Simulation summary

- Cs₂TiIBr₅ (I4mm): hybrid DFT (HSE06) calculated lowest direct bandgap 2.21 eV, calculated band gap including spin-orbit coupling 1.90 eV, calculated smallest same-k valence-to-conduction gap with SOC 1.96 eV
- ordered Sn₀.₅Ge₀.₄Si₀.₁ (I4̄): DFT (r2SCAN) ρ_calc 5.322 g/cc, mean nearest-neighbour distance 2.631 Å, a-axis length 9.655 Å, c-axis lattice parameter 6.106 Å, average distance from Ge to its 4 nearest neighbors 2.652 Å, average distance from Sn to its 4 nearest neighbors 2.644 Å
- Gd₂BiO₂(103)/Mg₂V₂O₇(001): r2SCAN+rVV10 closest atomic contact across the interface 2.06 Å, interface dipole barrier -0.76 eV
- ZrNbAl₄ (F4̄3m), +0.5% equibiaxial strain in (001): DFT (r2SCAN) lowest q = 0 optical phonon frequency ν_opt (minus sign if imaginary) 153.8 1/cm
- ordered Co₂Si₀.₅Ge₀.₅ (Pmn2₁): DFT (r2SCAN) longitudinal sound velocity vl (polycrystalline) 6.418 km s⁻¹, S-wave velocity of the polycrystalline material 3.441 km s⁻¹, elastic-constant Debye temperature TD 516.0 K
- La₆InPb₃ (Pmm2): DFT (PBEsol) lowest q = 0 optical phonon frequency ν_opt (minus sign if imaginary) 19.02 1/cm
- Y₂Ag₂ZnHgGa₄ (C222): DFT (PBEsol) atomic volume 19.0 Å³/atom
- Ni9Sb2As (P4/mmm): DFT (r2SCAN) Ni 3d electron count per atom (filled states) 8.9, centre of gravity of the occupied Ni 3d states with respect to the Fermi energy -2.08 eV, Sb 5s electron count per atom (filled states) 1.6, centre of gravity of the occupied Sb 5s states with respect to the Fermi energy -11.15 eV, Sb 5p electron count per atom (filled states) 3.5, centre of gravity of the occupied Sb 5p states with respect to the Fermi energy -5.54 eV
- CdBiSb (C2): r2SCAN+rVV10 electronic density of states at the Fermi level N(EF) 0.10 per eV per atom
- AgSeO3 (P-1): r2SCAN+rVV10 atomic volume 16.1 Å³/atom
- Al₁₀Si₂O₁₉ (Pm), valence-band holes: r2SCAN with spin–orbit coupling (remark: The holes are so heavy that they may hop rather than move in bands, which the calculation assumes) thermopower at 300 K for a doping level of 1e+18 cm⁻³ 778 μV K⁻¹, thermopower at 300 K for a doping level of 1e+19 cm⁻³ 579 μV K⁻¹, thermopower at 300 K for a doping level of 1e+20 cm⁻³ 380 μV K⁻¹, thermopower at 300 K for a doping level of 1e+21 cm⁻³ 172 μV K⁻¹
- ScTa/a-ZrO₂: r2SCAN with HSE06 band edges (remark: a learned potential made the glass; doubtful) p-type SBH 4.24 eV
- CaMg₅Bi₄ (P3̄m1), valence-band holes: r2SCAN with spin–orbit coupling (remark: The undoped crystal's own electrons and holes change the coefficient by 10 μV/K or more up to 10¹⁹ per cm³ at 300 K, up to 10²⁰ at 600 K and up to 10²⁰ at 900 K, and the second set's often at heavier doping and lower temperature too. Those values, of which some even have their sign reversed, hang on the gap, and on giving electrons and holes the same relaxation time. r2SCAN usually makes a gap too narrow. HSE06 gives these bands no gap) thermopower at 600 K for a doping level of 1e+18 cm⁻³ -74 μV K⁻¹, thermopower at 600 K for a doping level of 1e+19 cm⁻³ -41 μV K⁻¹, thermopower at 600 K for a doping level of 1e+20 cm⁻³ 96 μV K⁻¹
- Rb₂CeSe₃ (C2/m): r2SCAN+rVV10 shifted to the HSE06 gap calculated absorption threshold measured from the band-gap energy 0.13 eV, direct absorption onset at α = 10 μm⁻¹ 2.13 eV, α_dir(589 nm) 5.4 per μm, ideal solar cell efficiency η (thickness L = 0.5 μm, direct absorption) 20.6 %
- Rb2CuHgF6 (I4/mmm): hybrid DFT (HSE06) calculated lowest direct bandgap 3.66 eV, calculated band gap including spin-orbit coupling 3.60 eV
- CoO2 (R-3m): rev-vdW-DF2 mean density of states in a window of roughly ±0.2 eV centred on EF 0.872 states/eV per atom, ⟨vF⟩ 1.534 10⁵ m/s, spin polarisation in the vicinity of the Fermi level -52.68 %, maximum atom-resolved spin moment 0.597 μB
- PdPtGe₂ (Pmc2₁): DFT (r2SCAN) atomic volume 16.3 Å³/atom
- KUCuS3 (Cmcm): PBEsol+SOC mean density of states in a window of roughly ±0.4 eV centred on EF 0.845 states/eV per atom, maximum atom-resolved spin moment 1.629 μB, maximum magnitude of the site-projected orbital moment 2.246 μB
- CuBSe2 (P-4m2), (112) surface: DFT (r2SCAN) surface energy γ 0.13 J/m²
- CuGeSbO5 (C2/c): DFT (r2SCAN) mean Cu Bader volume 13.4 Å³, mean Ge Bader volume 7.6 Å³, mean Sb Bader volume 9.0 Å³, mean O Bader volume 13.0 Å³
- C₈H₃₂N₄O₁₆P₄ (P1̄): r2SCAN+rVV10 atomic volume 8.5 Å³/atom
- Cs₄CuO₂ (C2/m): r2SCAN+rVV10 E_above_hull 0.0 meV per atom, atomization energy per atom 2.89 eV/atom, ρ_calc 3.57 g/cc
- Sc₂PtSn₂ (C2/m): DFT (r2SCAN) Sc-3d N(EF) per eV per Sc atom 1.07, Pt-5d N(EF) per eV per Pt atom 0.22, Sn-5s N(EF) per eV per Sn atom 0.025, Sn-5p N(EF) per eV per Sn atom 0.33
- CrTi₃S₆ (P3̄1c): DFT (r2SCAN) ρλ figure of merit along the worst transport axis 126 ×10⁻¹⁶ Ω m²